r2SCAN gives nickel gold germanide (Ni<sub>2</sub>AuGe<sub>4</sub>) (R-3m) an electrons per atom (filled shells, Ni 3d) of 8.9, a band centre from the Fermi level (filled shells, Ni 3d) of -2.62 eV, an electrons per atom (filled shells, Au 5d) of 9.6, a band centre from the Fermi level (filled shells, Au 5d) of -5.18 eV, an electrons per atom (filled shells, Ge 4s) of 1.5 and a band centre from the Fermi level (filled shells, Ge 4s) of -8.85 eV.

r2SCAN predicts that scandium sulfide (Sc<sub>2</sub>S) (P6<sub>3</sub>/mmc) has an electrons per atom (filled shells, Sc 3d) of 1.9, a band centre from the Fermi level (filled shells, Sc 3d) of -1.91 eV, an electrons per atom (filled shells, S 3p) of 4.8 and a band centre from the Fermi level (filled shells, S 3p) of -4.94 eV.

r2SCAN+rVV10 predicts that Cm2PoS2 (P-3m1) has an electrons per atom (filled shells, Cm 6d) of 1.9, an electrons per atom (filled shells, Cm 5f) of 7.1, a band centre from the valence band top (filled shells, Cm 5f) of -2.92 eV, an electrons per atom (filled shells, Po 6p) of 4.5, a band centre from the valence band top (filled shells, Po 6p) of -1.48 eV and an electrons per atom (filled shells, S 3p) of 4.6.

r2SCAN gives Hf2Cu3 (I4/mmm) an electrons per atom (filled shells, Hf 5d) of 3.3, a band centre from the Fermi level (filled shells, Hf 5d) of -2.34 eV, an electrons per atom (filled shells, Cu 3d) of 9.6 and a band centre from the Fermi level (filled shells, Cu 3d) of -3.49 eV.